Computed values

r²SCAN gives Ba3IrO6 (C2/m) a volume of the conventional unit cell (Z = 2) of 336.4 Å³ and a volume per atom of 16.82 Å³.
r²SCAN gives CdThBr6 (P-31c) a volume of the conventional unit cell of 587.2 Å³ and a number of atoms in the cell of 16.
GGA-PBE gives CaNi2Ge2 (I4/mmm) a volume of the conventional unit cell of 168.3 Å³ and a number of atoms in the cell of 10.
GGA-PBE predicts that SrIrO3 (Cmcm) has a volume of the conventional unit cell of 252.1 Å³, a number of atoms in the cell of 20 and a volume per atom of 12.60 Å³.
BLYP gives TaPd (P4/nmm) a volume of the conventional unit cell of 70.05 Å³, a number of atoms in the cell of 4 and a volume per atom of 17.51 Å³.
r²SCAN gives Sc4RhPd2Ga (R-3m) a volume of the conventional unit cell (hexagonal axes) of 429.4 Å³, a number of atoms in the cell of 24 and a volume per atom of 17.89 Å³.
PW91 predicts that Co2Ni2GeSi3 (Pm) has a volume of the conventional unit cell of 99.85 Å³ and a number of formula units Z of 1.
r²SCAN gives Mn4Ni3Cu8Au (P4/mmm) a volume of the conventional unit cell (Z = 1) of 197.3 Å³.
r²SCAN gives Ag2ZnSnS4 (Ama2) a volume of the conventional unit cell of 734.6 Å³, a number of atoms in the cell of 32 and a volume per atom of 22.96 Å³.
r²SCAN gives La3MnFeSb3O14 (R-3m) a volume of the conventional unit cell (hexagonal axes, Z = 3) of 876.5 Å³.
PET-OMat-S (machine-learned potential) gives Fe3Pt2Ni (C2/m) a volume of the conventional unit cell (Z = 2) of 158.8 Å³.
r²SCAN predicts that MgCdO2 (R-3m) has a volume of the conventional unit cell (hexagonal axes, 12 atoms) of 134.5 Å³.
GGA-PBEsol predicts that Ca6HfS8 (Fm-3m) has a volume of the conventional unit cell (Z = 4) of 1399 Å³.
r²SCAN predicts that YMnBi2 (P-3m1) has a volume of the conventional unit cell of 112.7 Å³, a number of atoms in the cell of 4 and a volume per atom of 28.17 Å³.
r²SCAN predicts that Ta2WSi2N6 (Cmcm) has a volume of the conventional unit cell of 424.6 Å³, a number of formula units Z of 4 and a volume per atom of 9.650 Å³.
SevenNet-0 (machine-learned potential) predicts that A15 V3Ni has a volume of the conventional unit cell of 102.5 Å³, a number of atoms in the cell of 8 and a volume per atom of 12.81 Å³.
r²SCAN gives Mg4Pt3Ag (R-3m) a volume of the conventional unit cell (hexagonal axes) of 384.7 Å³ and a number of atoms in the cell of 24.
r²SCAN predicts that Hf3RuGa3 (Cmcm) has a volume of the conventional unit cell of 491.4 Å³ and a number of formula units Z of 4.
BEEF-vdW gives Mo3Ru2Cu3 (P-4m2) a volume of the conventional unit cell (Z = 1) of 113.2 Å³ and a volume per atom of 14.16 Å³.
GGA-PBE predicts that BeZn3Hg3S7 (R3m) has a volume of the conventional unit cell (hexagonal axes, 42 atoms) of 943.9 Å³.
r²SCAN gives Na3LiH12Si8O24 (P1) a volume of the conventional unit cell (48 atoms) of 507.4 Å³.
HISS predicts that CaZr2SO8 (Cmmm) has a volume of the conventional unit cell (Z = 2) of 268.4 Å³.
MACE-MPA-0 (machine-learned potential) predicts that NaLa2NbO6 (R3) has a volume of the conventional unit cell (hexagonal axes) of 452.5 Å³ and a number of atoms in the cell of 30.
PET-OMAD-S (machine-learned potential) gives SrCaGe (Pnma) a volume of the conventional unit cell (Z = 4) of 354.0 Å³ and a volume per atom of 29.50 Å³.